Q: What does rev-vdW-DF2 give for ZrSiTe (space group P$\bar{3}$m1)?
A: The cell volume (6 atoms) is 138.6 Å³.

Task: estimate the DFT (LDA) result for orthorhombic TaZrGe2 (space group No. 25).
Answer: cell volume 68.96 Å³ and number of formula units Z 1

Task: estimate the DFT-HSE06 result for Ba$_{3}$Cu$_{2}$ScInO$_{5}$Te$_{2}$ (space group C2/m).
Answer: cell volume 1060 Å³ and number of atoms in the cell 56

Q: What does DFT-r2SCAN give for SrMnTh$_{2}$N$_{5}$ (space group I4/mcm)?
A: The cell volume (36 atoms) is 526.0 Å³.

Task: estimate the rev-vdW-DF2 result for γ-PdCl$_{2}$.
Answer: cell volume 133.0 Å³, number of formula units Z 2 and volume per atom 22.17 Å³

Task: estimate the MACE-MPA-0 (machine-learned potential) result for RbKNaAs (space group F$\bar{4}$3m).
Answer: cell volume 479.9 Å³ and number of formula units Z 4

Q: What does PET-OMat-S (machine-learned potential) give for GeSi9 (space group R3m)?
A: The cell volume (hexagonal axes) is 621.0 Å³ and the number of formula units Z is 3.

Q: What does DFT (LDA) give for In$_{3}$Al$_{2}$SbTe$_{6}$ (space group C2/m)?
A: The cell volume (Z = 2) is 671.9 Å³.

Q: What does DFT (LDA) give for RbBiSTe (space group R3m)?
A: The cell volume (hexagonal axes, 12 atoms) is 380.9 Å³.

Task: estimate the DFT-PBEsol result for Sn$_{3}$Si$_{7}$ (space group R3m).
Answer: cell volume (hexagonal axes, 30 atoms) 720.2 Å³

Q: What does PET-MAD-S 1.6 (machine-learned potential) give for Hf$_{5}$W$_{2}$ (space group R$\bar{3}$m)?
A: The cell volume (hexagonal axes) is 417.3 Å³ and the number of formula units Z is 3.

Task: estimate the DFT-r2SCAN result for BaY2Hg4 (space group Immm).
Answer: cell volume 393.0 Å³ and number of formula units Z 2

Q: What does DFT-r2SCAN give for SrIrNiBiSb (space group P4/nmm)?
A: The cell volume is 220.2 Å³ and the number of atoms in the cell is 10.

Task: estimate the DFT-r2SCAN result for Au$_{4}$ZnHgGe$_{2}$S$_{8}$ (space group Pm).
Answer: cell volume 363.7 Å³ and number of atoms in the cell 16

Q: What does DFT (LDA) give for BaCdBO$_{3}$F (space group P$\bar{6}$)?
A: The cell volume (Z = 1) is 98.57 Å³.

Q: What does PET-MAD-S 1.6 (machine-learned potential) give for ScAg$_{5}$Si (space group P4/mmm) (remark: doubtful: it relaxed to a cell whose proportions differ from the given one's by over 8%)?
A: The cell volume is 129.5 Å³, the number of atoms in the cell is 7 and the volume per atom is 18.50 Å³.

Q: What does r²SCAN+D4 give for BiCu$_{2}$SbSe$_{2}$S$_{2}$ (space group Pmn2$_{1}$)?
A: The cell volume (Z = 2) is 359.5 Å³ and the volume per atom is 22.47 Å³.

Task: estimate the DFT (LDA) result for CsCaP (space group P4/nmm).
Answer: cell volume (6 atoms) 192.2 Å³

Task: estimate the r²SCAN+rVV10 result for Ga8Sn3Te17 (space group P4).
Answer: cell volume (28 atoms) 882.0 Å³ and volume per atom 31.50 Å³

Q: What does DFT-r2SCAN give for CaCuGe$_{2}$O$_{6}$ (space group C2/c)?
A: The cell volume is 526.4 Å³ and the number of atoms in the cell is 40.

Task: estimate the r²SCAN+rVV10 result for RhPb (space group Pm$\bar{3}$m).
Answer: cell volume 36.86 Å³ and number of formula units Z 1

Q: What does r²SCAN+U give for CoHPO$_{4}$·H$_{2}$O (space group R$\bar{3}$)?
A: The cell volume (hexagonal axes, Z = 18) is 1692 Å³ and the volume per atom is 9.400 Å³.

Task: estimate the rMS-RPBEl result for Ag$_{2}$GeSiTe$_{4}$ (space group Fmm2).
Answer: cell volume 991.8 Å³ and number of atoms in the cell 32

Q: What does r²SCAN+D4 give for CaAl$_{2}$As$_{2}$ (space group R$\bar{3}$m)?
A: The cell volume (hexagonal axes, 15 atoms) is 345.8 Å³.

Task: estimate the DFT-r2SCAN result for Ag3I2ClBr6 (space group C2/m).
Answer: cell volume (24 atoms) 737.4 Å³

Task: estimate the PET-OMat-S (machine-learned potential) result for VAu$_{2}$ (space group Cmcm).
Answer: cell volume (12 atoms) 201.0 Å³

Q: What does GFN1-xTB (tight binding) give for Ge$_{3}$C (space group P3m1)?
A: The cell volume is 148.9 Å³ and the number of atoms in the cell is 8.

Q: What does DFT-PBEsol give for WRhNi4 (space group F-43m)?
A: The cell volume (Z = 4) is 276.4 Å³.

Task: estimate the PBE+D3 result for BaPbSn$_{2}$O$_{6}$ (space group I$\bar{4}$2m).
Answer: cell volume (20 atoms) 290.8 Å³

Task: estimate the OFR2 result for rock-salt GaTe (space group Fm-3m).
Answer: cell volume (Z = 4) 194.1 Å³ and volume per atom 24.26 Å³

Q: What does DFT-PBEsol give for PbHgSSe (space group P4/mmm)?
A: The cell volume (4 atoms) is 97.40 Å³ and the volume per atom is 24.35 Å³.

Task: estimate the DFT-r2SCAN result for LaC$_{6}$N$_{9}$ (space group Cmcm).
Answer: cell volume 967.7 Å³, number of atoms in the cell 64 and volume per atom 15.12 Å³